crystal	symmetry	functional	result
ZrSnTe3	No. 148	HSE06 hybrid DFT	cell volume (hexagonal axes, Z = 6) 1019 Å³
Ca3TiOS4	P1	r2SCAN meta-GGA	cell volume (72 atoms) 1485 Å³
ordered Hf0.5Ti0.5O2	No. 12	DFT (PBEsol)	unit-cell volume (24 atoms) 304.8 Å³
Li8ZrO6	No. 148	SevenNet-0 (machine-learned potential)	volume of the conventional unit cell (hexagonal axes, Z = 3) 415.5 Å³
PbZn3SSe3	Cm	r2SCAN50+SOC	unit cell volume (Z = 2) 390.5 Å³
Zr2InN	No. 166	PET-MAD-S 1.6 (machine-learned potential)	volume of the conventional unit cell (hexagonal axes, 12 atoms) 210.1 Å³
LiMg2Ga2	No. 127	r2SCAN meta-GGA	volume of the unit cell (Z = 2) 193.6 Å³
LiAg	No. 187	DFT (PBEsol)	unit-cell volume 31.54 Å³; number of atoms in the cell 2; volume per atom 15.77 Å³
Ti4N	No. 65	r2SCAN meta-GGA	conventional cell volume (10 atoms) 145.8 Å³
TiVMnFe5	P4/mmm	r2SCAN meta-GGA	cell volume V (8 atoms) 99.20 Å³; volume per atom 12.40 Å³
ZrPtGe	No. 62	r2SCAN meta-GGA	cell volume 205.6 Å³; number of formula units Z 4; volume per atom 17.13 Å³
SrLaPt2Zn2	No. 164	MACE-MPA-0 (machine-learned potential)	unit cell volume 142.3 Å³; number of atoms in the cell 6
CuInAs2Se6	No. 159	r2SCAN meta-GGA	volume of the unit cell (Z = 2) 531.2 Å³
LiNi3Cu3Ge	Amm2	MACE-MPA-0 (machine-learned potential)	unit cell volume (16 atoms) 187.2 Å³; volume per atom 11.70 Å³
RuCo2Ni	No. 123	MACE-MPA-0 (machine-learned potential)	conventional cell volume (Z = 1) 47.07 Å³
LaMg2Au2Sn2	No. 166	r2SCAN meta-GGA	conventional cell volume (hexagonal axes) 479.9 Å³; number of atoms in the cell 21
Cr3MoO8	No. 3	r2SCAN+U	volume of the conventional unit cell 119.9 Å³; number of formula units Z 1
Bi2Sb2S3	No. 166	vdW-DF-cx	unit cell volume (hexagonal axes, Z = 3) 561.3 Å³
Rh5RuAl6	No. 65	DFT (PBEsol)	unit cell volume (24 atoms) 314.3 Å³
Ta5Os3C	No. 193	r2SCAN meta-GGA	conventional cell volume 276.5 Å³; number of formula units Z 2; volume per atom 15.36 Å³
TiO(SO4)	P212121	r2SCAN+rVV10	unit cell volume 362.0 Å³; number of formula units Z 4; volume per atom 12.93 Å³
La2FeRhTe6	C2/m	r2SCAN+rVV10	unit-cell volume (Z = 4) 1153 Å³
TiSiO4 (titanium orthosilicate)	No. 47	DFT (PBEsol)	conventional cell volume 110.1 Å³; number of atoms in the cell 12
Hg2CdBr6	No. 21	r2SCAN+rVV10	conventional cell volume (Z = 2) 586.6 Å³
BaRa3Pd2O6	C2	r2SCAN+rVV10	volume of the conventional unit cell 438.1 Å³; number of formula units Z 2
AcSI	No. 129	vdW-DF-cx	conventional cell volume (6 atoms) 193.6 Å³
AlSe (aluminum monoselenide)	No. 160	r2SCAN+D3(BJ)	volume of the unit cell (hexagonal axes, 12 atoms) 298.3 Å³
AgIn2PS2	No. 119	PET-MAD-S 1.6 (machine-learned potential)	unit cell volume 299.7 Å³; number of atoms in the cell 12
SiI4 (silicon tetraiodide)	No. 205	DFT (PBEsol)	unit cell volume 1693 Å³; number of atoms in the cell 40
W3Mo2	Fmmm	EAM (force field)	cell volume V 315.9 Å³; number of formula units Z 4; volume per atom 15.79 Å³
Sn3Te4	R-3m	DFT-LDA	cell volume V (hexagonal axes, 21 atoms) 642.7 Å³; volume per atom 30.61 Å³
MgHg3Se2Te2	No. 156	DFT (PBEsol)	volume of the conventional unit cell 500.7 Å³; number of atoms in the cell 16